With DFT (r2SCAN), we obtain for Zr2AuGa [P4/mmm] a field gradient Vzz (Zr) of -3.81 ×10²¹ V/m², a field gradient's asymmetry (Zr) of 0.02, a quadrupole coupling size (Zr) of 16.2 MHz, a highest NQR line (Zr) of 4.87 MHz, a field gradient Vzz (Ga) of -8.15 ×10²¹ V/m² and a field gradient's asymmetry (Ga) of 0.00.
Calculations on rhombohedral Y3Fe8Co [R-3m, no. 166] with DFT (r2SCAN) yield an elastic constant (C11) of 182 GPa, an elastic constant (C12) of 70.4 GPa, an elastic constant (C13) of 77.1 GPa, an elastic constant (C33) of 220 GPa, an elastic constant (C44) of 53.3 GPa and an elastic constant (C14) of 6.6 GPa.
With HSE06 + spin-orbit coupling, we obtain for negative charge carriers (e⁻) in kesterite-type Cu2ZnSnS4 a Seebeck coefficient at 900 K (doping 1e+18 per cm³) of -442 μV/K, a Seebeck coefficient at 900 K (doping 1e+19 per cm³) of -253 μV/K and a Seebeck coefficient at 900 K (doping 1e+20 per cm³) of -125 μV/K.
Calculations on orthorhombic Ba2GeSi [Amm2, no. 38] with DFT (r2SCAN) yield an interband ε2 (3 eV) of 14 and an interband ε2 (5 eV) of 6.3.
With DFT (r2SCAN), we obtain for hexagonal Mg3PtAl3Ge2 [P-62m, no. 189] a shear modulus of 49.3 GPa, a Young's modulus of 125 GPa, a Poisson ratio of 0.27, a density of 5.21 g/cm³, a hydrostatic bulk modulus of 89.0 GPa and a universal anisotropy index of 0.02.
With DFT (r2SCAN), we obtain for CoAgZn6 [P-6m2] a largest spin moment within a sphere of 1.54 μB.
Calculations on the (10-10) surface of trigonal BaBeGeO4 [P31c, no. 159] with DFT (r2SCAN) yield a surface energy of 0.90 J/m2.
With r2SCAN+rVV10, we obtain for melt-quenched amorphous Sn-Mg-Si-O (cation ratio Sn:Mg:Si = 66:25:9) (remark: a learned potential made the glass; this method failed its lab check; its conductivities tend to be low) a Allen-Feldman thermal conductivity (100 K) of 0.424 W/(m K), a Allen-Feldman thermal conductivity (150 K) of 0.576 W/(m K), a Allen-Feldman thermal conductivity (200 K) of 0.682 W/(m K), a Allen-Feldman thermal conductivity (250 K) of 0.755 W/(m K), a Allen-Feldman thermal conductivity (400 K) of 0.870 W/(m K) and a Allen-Feldman thermal conductivity (500 K) of 0.905 W/(m K).
Experiment gives MgSiO3 (Ca-poor pyroxene) a shear modulus of 76 GPa. Experiment gives MgSiO3 (orthorhombic) a Poisson's ratio of 0.216 (single crystal, 298 K, Hill average from single-crystal elastic constants, Brillouin scattering). Experiment gives MgSiO3 (perovskite, Pnma) a longitudinal speed of sound of 10.93 km/s (isotropic aggregate value) and a transverse speed of sound of 6.69 km/s (298 K, isotropic average). Experiment gives MgSiO3 (phase not stated) a Young's modulus of 90 GPa (ceramic) and a Debye temperature of 710 K. With rigid-ion Morse (force field), we obtain for MgSiO3 post-perovskite [Cmcm, no. 63] a shear modulus (Hill average) of 79.04 GPa, a Young's modulus (Hill average) of 211.3 GPa, a Poisson's ratio (Hill average) of 0.337, a longitudinal speed of sound in a polycrystal of 9.155 km/s, a transverse speed of sound in a polycrystal of 4.541 km/s and an elastic Debye temperature of 737.8 K.
With hybrid DFT (HSE06), we obtain for SrMgSe2 [R-3m] an energy of formation of -1.78 eV/atom.
With DFT (r2SCAN), we obtain for triclinic NaVTcS3 [P-1, no. 2] an energy above hull of 74 meV/atom, a cohesive energy of 4.49 eV/atom and a density of 4.03 g/cm³.
Calculations on tetragonal TaCoCu2Al4 [P4/mmm, no. 123] with MACE-MPA-0 (machine-learned potential) (remark: doubtful: it relaxed to a cell whose proportions differ from the given one's by over 8%) yield an elastic constant C44 of 63.15 GPa, a Poisson's ratio (Hill average) of 0.376, a longitudinal speed of sound in a polycrystal of 5.366 km/s, a transverse speed of sound in a polycrystal of 2.394 km/s and an elastic Debye temperature of 335.2 K.
With r2SCAN+rVV10, we obtain for I4/mcm BaTe2(101) on P63/mmc MnTe(10-10) a work of separation of 0.61 J/m², a shortest distance across of 2.78 Å and an interface dipole of -0.89 eV.
Experiment gives Pb4Sb6S13 (C2/m) a density of 5.743 g/cm³ (robinsonite, monoclinic, X-ray density). With r2SCAN+rVV10, we obtain for robinsonite (Pb4Sb6S13) an energy above hull of 7 meV/atom, a cohesive energy of 3.45 eV/atom, a density of 5.77 g/cm³ and a formation energy with spin-orbit coupling of -0.397 eV/atom.
Calculations on SrMgAu2Ga [I-4m2] with DFT (r2SCAN) yield a volume of 22.4 Å³/atom.
Calculations on the (201) surface of monoclinic B4C [Cm, no. 8] with DFT (r2SCAN) (remark: may be polar) yield a surface energy of 3.62 J/m2.
Calculations on K(NH3)2Cl [C2/c] with r2SCAN+rVV10 yield an energy above hull of 27 meV/atom, a cohesive energy of 3.31 eV/atom and a density of 1.60 g/cm³.
Calculations on SrZnNi(PO4)2 [P-1] with r2SCAN+U yield a largest spin moment within a sphere of 1.71 μB.
With DFT (r2SCAN), we obtain for a defect pair of indium replacing tin and nitrogen replacing oxygen in α-SnO [P4/nmm, no. 129] a transition level above valence band (0/-1) of 0.18 eV and a transition level above valence band (-1/-2) of 0.35 eV.
Calculations on hexagonal La3AgGeTe7 [P63, no. 173] (300 K) with r2SCAN+rVV10 yield a cubic forces at classical thermal displacements percent of harmonic of 19, a four phonon percent of heat carrying phonons scattering of 6 and a tunnelling percent of conductivity of 14.
With DFT (r2SCAN), we obtain for hexagonal La3Mg3Ir2Pd [P-62m, no. 189] a states at the Fermi level of 0.59 per eV per atom.
Calculations on cubic La3CoSn [Pm-3m, no. 221] ((111) in-plane biaxial strain of +0.8%) with HISS+SOC yield a calculated band gap of 0.00 eV.
With DFT (r2SCAN), we obtain for tetragonal Y2NiPtC [P4/mmm, no. 123] a shear modulus of 58.5 GPa, a Young's modulus of 152 GPa, a Poisson ratio of 0.30, a density of 8.34 g/cm³, a hydrostatic bulk modulus of 127 GPa and a universal anisotropy index of 1.1.
With hybrid DFT (HSE06), we obtain for PbCd2NpO6 [R3] a calculated least direct gap of 2.95 eV.